Computed values

Within r²SCAN, Mg3Zr2Cu4 (space group P-3m1) is found to have a unit cell volume of 149.8 Å³ and a number of atoms in the cell of 9.
ScBN2 (space group P4/mmm) was studied in PBE, where its unit cell volume (4 atoms) equals 37.65 Å³.
Within r²SCAN, NiZnGa (space group Pmmm) is found to have a conventional cell volume of 44.30 Å³ and a number of formula units Z of 1.
Co3N (space group P-6m2) was studied in r²SCAN, where its volume of the unit cell equals 37.37 Å³ and its number of atoms in the cell equals 4.
Within r2SCAN+rVV10, TlBaLaBr6 (space group P-6) is found to have a unit cell volume of 280.9 Å³ and a number of formula units Z of 1.
YTi2Ge2 (space group I4/mmm) was studied in rSCAN, where its volume of the conventional unit cell equals 191.5 Å³ and its number of atoms in the cell equals 10.
Within PBEsol, BaSr4Ca (space group Amm2) is found to have a unit-cell volume of 613.1 Å³ and a number of formula units Z of 2.
ordered Ca0.5Sr0.5HfO3 (space group Amm2) was studied in SevenNet-l3i5 (machine-learned potential), where its volume of the unit cell equals 282.8 Å³, its number of atoms in the cell equals 20 and its volume per atom equals 14.14 Å³.
Within SevenNet-l3i5 (machine-learned potential), YTiPd6 (space group Pmm2) is found to have a unit cell volume of 133.3 Å³, a number of formula units Z of 1 and a volume per atom of 16.66 Å³.
Within WC, Y6Cu4AgAu (space group I4/mmm) is found to have a unit cell volume of 497.5 Å³ and a number of atoms in the cell of 24.
Sr2Zr3O8 (space group C2/m) was studied in HSE06, where its volume of the unit cell (26 atoms) equals 398.4 Å³ and its volume per atom equals 15.32 Å³.
CaRu4Sn6 (space group I-42m) was studied in r2SCAN+SOC, where its cell volume V (22 atoms) equals 466.8 Å³.
Within r²SCAN, Sc5PS4 (space group Immm) is found to have a cell volume (Z = 2) of 358.0 Å³ and a volume per atom of 17.90 Å³.
CsRbK2ZnAs2 (space group R3m) was studied in r²SCAN, where its conventional cell volume (hexagonal axes, 21 atoms) equals 846.2 Å³.
Lu5Ru2O12 (space group C2/m) was studied in r²SCAN, where its unit-cell volume equals 469.3 Å³ and its number of formula units Z equals 2.
Cd2SiO4 (space group Pbam) was studied in optPBE-vdW, where its conventional cell volume equals 158.3 Å³ and its number of formula units Z equals 2.